First-principles data

formula  symmetry  theory  result
Ga2Al3N3P2  R3m  MS0  unit cell volume (hexagonal axes) 427.1 Å³; number of formula units Z 3
AcCu2GaS4  I222  r2SCAN  unit cell volume (16 atoms) 335.7 Å³